Calculated properties

At the r2SCAN level, monoclinic Mg3Rh4B2 (P2/m, no. 10) shows an E_form of -0.56 eV atom⁻¹.